Calculated properties

compound & space group & system & theory & remark & result \\
\hline
SrAl4O7(100) [C2/c]/Cu2CdGeSe4(001) [I-42m] & - & - & r2SCAN+rVV10 with HSE06 band edges & - & Ev(SrAl4O7) - Ev(Cu2CdGeSe4) -1.63 eV; Ec(SrAl4O7) - Ec(Cu2CdGeSe4) 3.14 eV \\
AuC2Nb4Sb & P-6m2, No. 187 & - & DFT-r2SCAN & - & bulk modulus K 187 GPa \\
Cu8In3Mg & R3m, No. 160 & - & DFT-r2SCAN & - & ⟨V_Bader⟩(Mg) 5.9 Å^3; ⟨V_Bader⟩(Cu) 13.9 Å^3; ⟨V_Bader⟩(In) 18.6 Å^3 \\
B2MgRu5Y2 & P4/mbm, No. 127 & - & DFT-r2SCAN & - & width of the photon-energy range with hyperbolic dispersion 0.00 eV; average interband dielectric loss factor ε″ over the 800–2500 nm band 45 \\
GaSb2Ti6 & P-62m, No. 189 & - & DFT-r2SCAN & - & wavelength of the reflectance dip 540 nm; minimum reflectance of the dip 44 % \\
C11H11BrO2S & P-1 & - & r2SCAN+rVV10 & - & electron effective mass mn* (density of states) 5.4 m_0; 300 K effective density of conduction-band states NC 3.1e+20 cm^-3; spacing of the two lowest CBs 0.12 eV; hole effective mass 3.2 m_0; density of states effective mass of holes 3.3 m_0; 300 K effective density of valence-band states NV 1.5e+20 cm^-3 \\
FeLuO6Sr2 & Fm-3m, No. 225 & - & MACE-MPA-0+D3(BJ) (machine-learned potential) & - & arithmetic mean of the Voigt and Reuss shear moduli 67.80 GPa; modulus of elasticity (Hill average) 172.8 GPa; single-crystal elastic constant C11 230.6 GPa; single-crystal elastic constant C12 76.31 GPa; single-crystal elastic constant C44 62.19 GPa; Poisson's ratio (Voigt–Reuss–Hill average) 0.275 \\
CdZn5S4Se2 & P3m1 & - & DFT (LDA) & - & average volume per atom 20.6 Å3/atom \\
BaB6 (barium hexaboride) & Pm-3m, No. 221 & - & DFT-PBEsol & - & single-crystal elastic constant C33 400 GPa; single-crystal elastic constant C44 108 GPa; single-crystal elastic constant C66 108 GPa \\
AgCu2MnSe4 & I-42m, No. 121 & - & DFT-r2SCAN & without LO-TO splitting & maximum zone-center phonon frequency (no LO-TO splitting) 264 cm⁻¹ \\
BiO8V2Y & I-4m2, No. 119 & - & DFT-r2SCAN & - & convex hull distance ΔE_hull 5 meV/atom; cohesive energy (E_coh) 5.91 eV/atom; volumetric mass density 5.29 g cm⁻³; formation energy with SOC -2.652 eV/atom \\
Cd5ZnS2Te4 & Pm & neutral Zn interstitial, 24-atom cell, from the pure elements & DFT-HSE06 & - & E_form 2.22 eV \\